Calculated properties

GeMg<sub>2</sub>Rh<sub>4</sub>Ti [P4/mmm] | DFT (r2SCAN) | 400–700 nm absorption cross section per volume of a sphere in water in the small-particle limit 11 μm²/μm³ | 700–1350 nm absorption cross section per volume of a sphere in water in the small-particle limit 5.0 μm²/μm³
AgAu<sub>6</sub>Sn [P-6m2] | DFT (r2SCAN) | 400–700 nm absorption cross section per volume of a sphere in water in the small-particle limit 23 μm²/μm³ | 700–1350 nm absorption cross section per volume of a sphere in water in the small-particle limit 2.5 μm²/μm³
Au<sub>4</sub>Ga<sub>3</sub>La<sub>2</sub>Mg [P-4m2] | DFT (r2SCAN) | 400–700 nm absorption cross section per volume of a sphere in water in the small-particle limit 23 μm²/μm³ | 700–1350 nm absorption cross section per volume of a sphere in water in the small-particle limit 6.1 μm²/μm³
AgGa<sub>4</sub>La<sub>2</sub>Pt<sub>3</sub> [P-4m2] | DFT (r2SCAN) | 400–700 nm absorption cross section per volume of a sphere in water in the small-particle limit 25 μm²/μm³ | 700–1350 nm absorption cross section per volume of a sphere in water in the small-particle limit 5.2 μm²/μm³
Pd6Cu2Sb [C2/m] | DFT (r2SCAN) | 400–700 nm absorption cross section per volume of a sphere in water in the small-particle limit 22 μm²/μm³ | 700–1350 nm absorption cross section per volume of a sphere in water in the small-particle limit 4.2 μm²/μm³
ordered Zr<sub>0.5</sub>Ti<sub>0.5</sub>Pd<sub>2</sub> [Cmcm] | DFT (r2SCAN) | 400–700 nm absorption cross section per volume of a sphere in water in the small-particle limit 10 μm²/μm³ | 700–1350 nm absorption cross section per volume of a sphere in water in the small-particle limit 5.0 μm²/μm³
HfIr<sub>2</sub>Sc<sub>2</sub> [P-3m1] | DFT (r2SCAN) | 400–700 nm absorption cross section per volume of a sphere in water in the small-particle limit 13 μm²/μm³ | 700–1350 nm absorption cross section per volume of a sphere in water in the small-particle limit 6.5 μm²/μm³
In<sub>3</sub>Sn<sub>4</sub> [I4/mmm] | DFT (r2SCAN) | 400–700 nm absorption cross section per volume of a sphere in water in the small-particle limit 4.0 μm²/μm³ | 700–1350 nm absorption cross section per volume of a sphere in water in the small-particle limit 1.1 μm²/μm³
CrPt<sub>2</sub>V [P4/mmm] | DFT (r2SCAN) | 400–700 nm absorption cross section per volume of a sphere in water in the small-particle limit 7.8 μm²/μm³ | 700–1350 nm absorption cross section per volume of a sphere in water in the small-particle limit 4.2 μm²/μm³
Ga<sub>2</sub>In [P6<sub>3</sub>/mmc] | DFT (r2SCAN) | 400–700 nm absorption cross section per volume of a sphere in water in the small-particle limit 2.5 μm²/μm³ | 700–1350 nm absorption cross section per volume of a sphere in water in the small-particle limit 0.77 μm²/μm³
SeTeTi [P2<sub>1</sub>/m] | r2SCAN+rVV10 | 400–700 nm absorption cross section per volume of a sphere in water in the small-particle limit 15 μm²/μm³ | 700–1350 nm absorption cross section per volume of a sphere in water in the small-particle limit 6.0 μm²/μm³
Pa5Zr [C2/m] | DFT (r2SCAN) | 400–700 nm absorption cross section per volume of a sphere in water in the small-particle limit 9.2 μm²/μm³ | 700–1350 nm absorption cross section per volume of a sphere in water in the small-particle limit 1.9 μm²/μm³
BaAg12 [I4/mmm] | DFT (r2SCAN) | 400–700 nm absorption cross section per volume of a sphere in water in the small-particle limit 40 μm²/μm³ | 700–1350 nm absorption cross section per volume of a sphere in water in the small-particle limit 2.4 μm²/μm³
Cu<sub>2</sub>PdSr<sub>2</sub> [C2/c] | DFT (r2SCAN) | 400–700 nm absorption cross section per volume of a sphere in water in the small-particle limit 26 μm²/μm³ | 700–1350 nm absorption cross section per volume of a sphere in water in the small-particle limit 8.1 μm²/μm³
Pd4PtBi2 [C2/m] | DFT (r2SCAN) | 400–700 nm absorption cross section per volume of a sphere in water in the small-particle limit 18 μm²/μm³ | 700–1350 nm absorption cross section per volume of a sphere in water in the small-particle limit 4.8 μm²/μm³
AlBi3Ag3S8 [R-3m] | DFT (r2SCAN) | 400–700 nm absorption cross section per volume of a sphere in water in the small-particle limit 5.9 μm²/μm³ | 700–1350 nm absorption cross section per volume of a sphere in water in the small-particle limit 3.8 μm²/μm³
Ag<sub>6</sub>Au<sub>3</sub>In<sub>2</sub> [C2/m] | DFT (r2SCAN) | 400–700 nm absorption cross section per volume of a sphere in water in the small-particle limit 25 μm²/μm³ | 700–1350 nm absorption cross section per volume of a sphere in water in the small-particle limit 1.4 μm²/μm³
NbSnZr<sub>2</sub> [P4/mmm] | DFT (r2SCAN) | 400–700 nm absorption cross section per volume of a sphere in water in the small-particle limit 11 μm²/μm³ | 700–1350 nm absorption cross section per volume of a sphere in water in the small-particle limit 4.7 μm²/μm³
CoGaSr [P4/nmm] | r2SCAN+rVV10 | 400–700 nm absorption cross section per volume of a sphere in water in the small-particle limit 24 μm²/μm³ | 700–1350 nm absorption cross section per volume of a sphere in water in the small-particle limit 6.6 μm²/μm³
AsBaPd<sub>2</sub> [I4<sub>1</sub>/amd] | r2SCAN+rVV10 | 400–700 nm absorption cross section per volume of a sphere in water in the small-particle limit 17 μm²/μm³ | 700–1350 nm absorption cross section per volume of a sphere in water in the small-particle limit 11 μm²/μm³
GaRh<sub>2</sub>Sr<sub>2</sub>Zn [Ibam] | DFT (r2SCAN) | 400–700 nm absorption cross section per volume of a sphere in water in the small-particle limit 21 μm²/μm³ | 700–1350 nm absorption cross section per volume of a sphere in water in the small-particle limit 5.1 μm²/μm³
Ca<sub>4</sub>Ga<sub>2</sub>Mg [R-3m] | DFT (r2SCAN) | 400–700 nm absorption cross section per volume of a sphere in water in the small-particle limit 20 μm²/μm³ | 700–1350 nm absorption cross section per volume of a sphere in water in the small-particle limit 7.3 μm²/μm³
Ag5Au2Zn5 [C2/m] | DFT (r2SCAN) | 400–700 nm absorption cross section per volume of a sphere in water in the small-particle limit 20 μm²/μm³ | 700–1350 nm absorption cross section per volume of a sphere in water in the small-particle limit 1.5 μm²/μm³
As<sub>2</sub>SY<sub>3</sub> [P-3m1] | DFT (r2SCAN) | 400–700 nm absorption cross section per volume of a sphere in water in the small-particle limit 8.7 μm²/μm³ | 700–1350 nm absorption cross section per volume of a sphere in water in the small-particle limit 19 μm²/μm³